Calculated properties

compound; symmetry; functional; elongation of the equilibrium shape; flatness of the equilibrium shape; share of the equilibrium shape on its main form of face [%]; mean surface energy of the equilibrium shape [J/m²]; formation energy of a 5 nm particle [eV per atom]; sphericity of the equilibrium shape
tetragonal SnGa₃Ba; I4mm; r²SCAN+rVV10; 1.01; 1; 35; 0.76; -0.344; 0.94
orthorhombic InBaSb; Pnma; r²SCAN+rVV10; 1.02; 1.09; 36; 0.61; -0.739; 0.94